First-principles data

B3 titanium monocarbide by LDA (remark: doubtful) → direction-averaged hole mass mh (harmonic mean) 0.877 m₀
KMgAs (P4/nmm) by GGA-PBEsol (remark: doubtful) → direction-averaged hole mass mh (harmonic mean) 0.630 m₀
MgGeO2 (R-3m) by LDA+U → direction-averaged hole mass mh (harmonic mean) 0.515 m₀
Ruddlesden-Popper barium orthostannate (I4/mmm), uniaxially strained by +0.8% along [001] by optB88-vdW (remark: doubtful) → direction-averaged hole mass mh (harmonic mean) 1.368 m₀
K4AgAuBi2 (C2/m), +1% biaxial strain in the (100) plane by LAK → direction-averaged hole mass mh (harmonic mean) 1.222 m₀
rock-salt SrO (Fm-3m) by GGA-PBEsol → direction-averaged hole mass mh (harmonic mean) 0.819 m₀
ceria (cerium dioxide) (Fm-3m), (001)-plane biaxial strain: +1.5% by mBJ → direction-averaged hole mass mh (harmonic mean) 1.658 m₀
TiSiC2 (P-4m2) by revPBE → direction-averaged hole mass mh (harmonic mean) 0.760 m₀
cubic caesium calcium bromide by GGA-PBE (remark: doubtful) → direction-averaged hole mass mh (harmonic mean) 1.435 m₀
rock-salt ZnO (Fm-3m) by r2SCAN+rVV10 (remark: doubtful) → direction-averaged hole mass mh (harmonic mean) 0.778 m₀; vs lab value: ZnO (wurtzite, P63mc): hole mass = 0.59 m_e (single value)
GaAl2N3 (I-4m2) by r²SCAN (remark: doubtful) → direction-averaged hole mass mh (harmonic mean) 0.598 m₀
Sc2Se2Te (R3m) by optB88-vdW → direction-averaged hole mass mh (harmonic mean) 0.434 m₀
rock-salt NaF (Fm-3m), -3% uniaxial strain along [110] by r2SCAN+D4 → direction-averaged hole mass mh (harmonic mean) 2.333 m₀, strain energy Es 3.181 meV per atom, σ (uniaxial, tension positive) -2.577 GPa
KO3Br (R3m) by PBEsol+D3(BJ) → direction-averaged hole mass mh (harmonic mean) 1.057 m₀
4H-cadmium(II) iodide by r2SCAN+D3(BJ) → direction-averaged hole mass mh (harmonic mean) 0.744 m₀
CsCdF2I (Pmmm) by PBE+D3(BJ) → direction-averaged hole mass mh (harmonic mean) 0.687 m₀